Simulation summary

compound  space group  functional  result
zinc-blende SiGe  -  LDA  unit cell volume 169.7 Å³; number of formula units Z 4
yttrium ruthenium sulfide (Y₄RuS₃)  Pm3̄m  r2SCAN  unit-cell volume 173.8 Å³; number of formula units Z 1
CaNi(SeO₃)₂  P2₁/m  r2SCAN+U  volume of the conventional unit cell (20 atoms) 254.4 Å³; volume per atom 12.72 Å³
cubic GeTe  Fm3̄m  revPBE  unit cell volume (8 atoms) 222.1 Å³; volume per atom 27.76 Å³
AlB₃As₄  P6̄m2  PBE+D3(BJ)  unit cell volume 162.5 Å³; number of atoms in the cell 8; volume per atom 20.31 Å³
Cr₄Al intermetallic  I4/m  r2SCAN  unit cell volume 132.0 Å³; number of formula units Z 2
Ag  Im3̄m  PET-MAD-S 1.6 (machine-learned potential)  cell volume 35.10 Å³; number of atoms in the cell 2
In₈As₃Sb₅  Cm  r2SCAN  cell volume 1045 Å³; number of formula units Z 2
Cu₃Ni intermetallic  Pm3̄m  SevenNet-0 (machine-learned potential)  unit cell volume (4 atoms) 46.29 Å³
rubidium vanadium telluride (Rb₃VTe₄)  I4̄3m  PET-OMAD-S (machine-learned potential)  unit cell volume 646.2 Å³; number of formula units Z 2
LiNbIrIn intermetallic  F4̄3m  PBEsol  cell volume V 249.0 Å³; number of formula units Z 4
CaNdNi₂ intermetallic  P3m1  r2SCAN  cell volume V 297.8 Å³; number of formula units Z 3
nickel indium silicide (NiInSi)  I4mm  PBEsol  unit cell volume 93.74 Å³; number of formula units Z 2; volume per atom 15.62 Å³
zircon-type CaCrO₄  -  PBE  cell volume 339.2 Å³; number of atoms in the cell 24
cadmium mercury selenide (Cd₄HgSe₅)  Imm2  r2SCAN  volume of the conventional unit cell 579.7 Å³; number of formula units Z 2
calcium zinc silicide (CaZn₄Si₃)  P4/mmm  PET-OMat-S (machine-learned potential)  volume of the conventional unit cell 144.3 Å³; number of atoms in the cell 8
Hg₂BrF₃  P3m1  r2SCAN+D4  conventional cell volume (Z = 1) 110.5 Å³; volume per atom 18.41 Å³
potassium lanthanum zirconium oxide (KLaZr₂O₆)  P4/mmm  PBEsol  unit cell volume (Z = 1) 139.2 Å³; volume per atom 13.92 Å³
lanthanum lead hafnium oxide (La₂PbHfO₆)  R3̄  PET-OMat-S (machine-learned potential)  volume of the conventional unit cell (hexagonal axes, Z = 3) 496.9 Å³
TiSi₂O₆  C2  PET-MAD-S 1.6 (machine-learned potential)  unit cell volume (18 atoms) 259.9 Å³; volume per atom 14.44 Å³
Cu2GeTe3  Imm2  HSE06  unit cell volume 324.9 Å³; number of formula units Z 2
AlSiO₂N  Cc  r2SCAN  volume of the conventional unit cell (20 atoms) 252.4 Å³; volume per atom 12.62 Å³
magnesium vanadium telluride (MgV₂Te₃)  Cmc2₁  r2SCAN+rVV10  unit cell volume (Z = 4) 571.2 Å³; volume per atom 23.80 Å³
Bi₂Te₂Se  R3̄m  SevenNet-0+D3(BJ) (machine-learned potential)  volume of the conventional unit cell (hexagonal axes) 474.9 Å³; number of atoms in the cell 15; volume per atom 31.66 Å³